According to TASK, ordered Al0.75Ga0.25N (space group Pm-3m) has a median ħω of optical transitions of 10.99 eV.
At the mBJ level, PdGeS (space group Pca21) (+1.5% biaxial strain in the (010) plane, other dimensions held) shows a median ħω of optical transitions of 2.270 eV.
At the TASK level, ordered Sr0.5Ca0.5Te2 (space group P4/nbm) shows a median ħω of optical transitions of 4.592 eV.
According to HLE17, CaO3Sb (space group R-3) has a median ħω of optical transitions of 6.392 eV.
According to DFT (PBEsol), BaBiLaO6Sr (space group Cm) has a median ħω of optical transitions of 7.034 eV.